When Ba<sub>2</sub>N<sub>2</sub>S (#15) is calculated with HSE06 hybrid DFT, the largest sphere-integrated N moment magnitude is 0.25 Bohr magnetons.
When MoP2O7 (C2) is calculated with HSE06 hybrid DFT, the largest sphere-integrated Mo moment magnitude is 1.11 Bohr magnetons.
When C8H2Cu2N12O (C2/c) is calculated with HSE06 hybrid DFT, the largest sphere-integrated Cu moment magnitude is 0.79 Bohr magnetons.
We ran HSE06 hybrid DFT on CuMg<sub>5</sub>Ni<sub>2</sub>O<sub>8</sub> (#123) and found that its largest sphere-integrated Ni moment magnitude is 1.68 Bohr magnetons and its largest sphere-integrated Cu moment magnitude is 0.74 Bohr magnetons.
We ran HSE06 hybrid DFT on MgGe<sub>4</sub>V<sub>8</sub>O<sub>16</sub>F<sub>8</sub> (#1) and found that its largest sphere-integrated V moment magnitude is 2.01 Bohr magnetons.
We ran HSE06 hybrid DFT on AlMo<sub>4</sub>Se<sub>8</sub> (#216) and found that its largest sphere-integrated Mo moment magnitude is 0.23 Bohr magnetons.
We ran HSE06 hybrid DFT on NiTc<sub>2</sub>O<sub>8</sub> (#164) and found that its largest sphere-integrated Ni moment magnitude is 1.72 Bohr magnetons.
We ran HSE06 hybrid DFT on wurtzite MnO (P63mc) and found that its largest sphere-integrated Mn moment magnitude is 4.03 Bohr magnetons. Measurements on MnO (Fm-3m) find an ordered moment of 4.79 μB (for Mn).
We ran HSE06 hybrid DFT on InCr<sub>2</sub>F<sub>6</sub> (#5) and found that its largest sphere-integrated Cr moment magnitude is 3.16 Bohr magnetons.
We ran HSE06 hybrid DFT on CuPd<sub>2</sub>F<sub>11</sub> (#72) and found that its largest sphere-integrated Cu moment magnitude is 0.78 Bohr magnetons, its largest sphere-integrated Pd moment magnitude is 0.16 Bohr magnetons and its largest sphere-integrated F moment magnitude is 0.12 Bohr magnetons.
We ran HSE06 hybrid DFT on MnGaTaO<sub>6</sub> (#102) and found that its largest sphere-integrated Mn moment magnitude is 2.64 Bohr magnetons.
We ran HSE06 hybrid DFT on Li<sub>2</sub>AlCrO<sub>4</sub> (#10) and found that its largest sphere-integrated Cr moment magnitude is 2.43 Bohr magnetons.
When CaMo<sub>3</sub>O(PO<sub>4</sub>)<sub>3</sub> (#11) is calculated with HSE06 hybrid DFT, the largest sphere-integrated Mo moment magnitude is 1.70 Bohr magnetons.
When CaAgCrF<sub>6</sub> (#163) is calculated with HSE06 hybrid DFT, the largest sphere-integrated Cr moment magnitude is 2.44 Bohr magnetons.
When Tl<sub>2</sub>U<sub>3</sub>WO<sub>12</sub> (#2) is calculated with HSE06 hybrid DFT, the largest sphere-integrated U moment magnitude is 0.89 Bohr magnetons.
When BaSrRu2O8 (R-3) is calculated with HSE06 hybrid DFT, the largest sphere-integrated Ru moment magnitude is 0.83 Bohr magnetons and the largest sphere-integrated O moment magnitude is 0.23 Bohr magnetons.